Task: estimate the r²SCAN result for MnAlCm3S7 (P6_3, hexagonal).
Answer: c-axis electron effective mass 1.9 m₀

Q: What does r²SCAN give for calcium cyanamide (P2_1/c, monoclinic)?
A: The m_e* at 3° from c is 1.6 m₀, the electron m* (∥ b) is 1.8 m₀ and the effective mass of electrons at an angle of 3° to the normal of the (100) plane is 1.8 m₀.

Q: What does r²SCAN give for BaAgIrF6 (P312, trigonal)?
A: The effective mass of conduction electrons within the a–b plane is 0.60 m₀ and the c-axis electron effective mass is 0.66 m₀.

Task: estimate the r²SCAN+rVV10 result for NaSrSmCl6 (P-31c).
Answer: effective mass of conduction electrons within the a–b plane 2.0 m₀ and c-axis electron effective mass 3.6 m₀